Calculated properties

Within r²SCANh, of the electrons alone, at long wavelengths, HgZnSi2As3P [P1] is found to have a Δn of 0.036 and a refractive index of 3.358.

Within r²SCAN+rVV10, C15H11AgCl3N5O3 [P-1] is found to have a computed Eg (direct) of 1.76 eV.

Within r²SCAN+U, SrLaTi2O6 [I-42m] is found to have a real part of the dielectric function at 633 nm of 3.0 and an Im(ε) at 633 nm of 0.69.

Within HSE06, langasite-type Ba3Zn3(TeO6)(PO4)2 is found to have a computed Eg (direct) of 5.12 eV, a computed fundamental gap including spin–orbit effects of 5.05 eV, a volumetric mass density of 5.09 g/cm3 and a decomposition energy ΔEd (compound minus competing phases) of -22 meV per atom.

LiBaSb [P63/mmc] was studied in r²SCAN+rVV10, where its zz component of the Li electric-field-gradient tensor in its principal axis system equals 0.27 ×10²¹ V/m², its electric field gradient asymmetry η at the lithium nucleus equals 0.00, its unsigned quadrupole coupling constant (QCC) of Li equals 0.265 MHz, its maximum lithium nuclear quadrupole resonance (NQR) frequency equals 0.132 MHz, its zz component of the Ba electric-field-gradient tensor in its principal axis system equals -2.24 ×10²¹ V/m² and its electric field gradient asymmetry η at the barium nucleus equals 0.00.

Sr2HfTiO6 [I4/m] (+3% shear strain between [001] and [110]) was studied in SG4 (remark: doubtful), where its harmonic average of the effective mass of holes over crystal directions equals 1.721 mₑ.

Ti3Fe2Rh [P4/mmm] was studied in r2SCAN, where its shortest Ti–Fe distance equals 2.55 Å and its shortest Ti–Rh distance equals 2.68 Å.

Within r2SCAN, TiV2Ru [Immm] is found to have a bulk modulus B of 210 GPa.

Within r2SCAN, the (2 1 0) Sc2Pt surface [Pnma] is found to have a surface energy per unit area of 1.49 J m-2.

Within PBEsol, Sr3STe2 [I4/mmm] (remark: without LO-TO splitting) is found to have a highest-frequency Γ mode without LO–TO splitting of 212 cm^-1.

CdPaPuO6 [P42nm] was studied in r²SCAN+U, where its number of 6d electrons per plutonium atom in filled states equals 1.5, its centroid of the occupied Pu 6d PDOS (E_VBM = 0) equals -3.15 eV, its number of 5f electrons per plutonium atom in filled states equals 4.6, its centroid of the occupied Pu 5f PDOS (E_VBM = 0) equals -1.68 eV, its number of 2p electrons per oxygen atom in filled states equals 4.7 and its centroid of the occupied O 2p PDOS (E_VBM = 0) equals -2.18 eV.

MnSi(BO3)2 [R-3] was studied in r²SCAN+U, where its avg. Bader vol. (Mn) equals 9.9 Å³, its avg. Bader vol. (Si) equals 2.5 Å³, its avg. Bader vol. (B) equals 1.4 Å³ and its avg. Bader vol. (O) equals 11.9 Å³.

Within r2SCAN, the (10-11) phenakite-type FLiBe surface (terminated by Be over Li, from the bulk band edges) is found to have a surface ionisation energy of 9.04 eV.

Within MACE-MPA-0 (machine-learned potential), ZrTiOSe [P-6m2] is found to have a single-crystal elastic constant C44 of 90.00 GPa, a VRH Poisson's ratio of 0.325, a longitudinal sound velocity vl (polycrystalline) of 6.095 km/s, a polycrystalline shear wave velocity of 3.104 km/s and a Debye temperature from elastic wave velocities of 420.4 K.

Within r2SCAN, Na4SnO3 [Cc] (remark: signs depend on the cell's orientation) is found to have a r62 Pockels coefficient of 0.53 pm/V, a r33 Pockels coefficient of -0.22 pm/V, a r42 Pockels coefficient of 0.19 pm/V and a r21 Pockels coefficient of -0.02 pm/V.

Within AMSET (on r²SCAN's bands), CuAlTe2 [I-42d] (wavelength: 580, thickness: 600, diameter: 10, bias: 0.5, gap: HSE06, bands: semilocal, shift: -0.27) (remark: with an input set by hand) is found to have an electron mobility (μe) in the PD of 268.9 cm²/(V s) and a mobility μp of holes in the photodiode material of 195.6 cm²/(V s).

Within r²SCAN+rVV10 shifted to the HSE06 gap, Cs2Sn(NH2)6 [P-3] is found to have an ordinary refractive index at 589 nm of 1.79 and a nc(589 nm) of 1.74.

Within r2SCAN, MnFeAl [P4/nmm] is found to have a bulk modulus B of 108 GPa.

Within PBEsol, Pd3Pt5Ag [Imm2] is found to have an average DOS within approximately ±0.4 eV of the Fermi level of 1.453 states/eV per atom, an arithmetic mean of the Voigt and Reuss shear moduli of 72.41 GPa, a Hill-averaged Young's modulus of 197.3 GPa, a maximum zone-centre vibrational frequency of the computational cell of 202.1 cm^-1, a ΔH_mix relative to Pt8Ag (I4/mmm) and Pd8Ag (I4/mmm) of -19.51 meV per atom and a VRH Poisson's ratio of 0.362.

Within PET-OMATPES (a learned potential that was trained on r²SCAN), at its own relaxed structure and not DFT's, alpha-molybdenum trioxide is found to have an E_form of -2.04 eV atom⁻¹. Experiment gives it a formation enthalpy of -770 kJ/mol (298 K).

the (1 0 0) YIr2GaSi surface [P4/nmm] (6.1 Å thick film) was studied in HSE12s, where its electron work function equals 4.29 eV.

Hg3O2Cl2 [P21/c] was studied in r²SCAN + spin-orbit coupling (remark: The undoped crystal's own electrons and holes change the coefficient by 10 μV/K or more up to 10¹⁹ per cm³ at 600 K and up to 10²⁰ at 900 K, and the second set's often at heavier doping and lower temperature too. Those values, of which some even have their sign reversed, hang on the gap, and on giving electrons and holes the same relaxation time. r2SCAN usually makes a gap too narrow. HSE06 gives these bands a gap of 1.29 eV), where its undoped electrical conductivity over relaxation time at 300 K equals 0.00012 ×10¹⁸ per Ω m s, its undoped electrical conductivity over relaxation time at 600 K equals 0.058 ×10¹⁸ per Ω m s and its undoped electrical conductivity over relaxation time at 900 K equals 0.56 ×10¹⁸ per Ω m s.

211 MAX phase Ta2AlC was studied in r2SCAN, where its directionally averaged linear thermal expansion coefficient αL at 1000 K equals 7.4 10⁻⁶/K and its directionally averaged linear thermal expansion coefficient αL at 1300 K equals 7.6 10⁻⁶/K.

Within r2SCAN, NiRuIr3 [P21/m] is found to have a density of states at the Fermi energy including spin-orbit interaction of 1.24 per eV per atom and a SOC-corrected cohesive energy of 5.93 eV atom⁻¹.